First-principles data

Be2 Cd1 Se3 [Fdd2, orthorhombic], at 300 K; DFT (r2SCAN); cubic force at classical thermal amplitudes (% of harmonic) 18; percentage contribution of four-phonon processes to the scattering of heat-carrying phonons 8; percentage contribution of tunneling to thermal conductivity 4
KGdTe2 [R-3m], at 300 K; r²SCAN+rVV10; cubic force at classical thermal amplitudes (% of harmonic) 22; percentage contribution of four-phonon processes to the scattering of heat-carrying phonons 12; percentage contribution of tunneling to thermal conductivity 3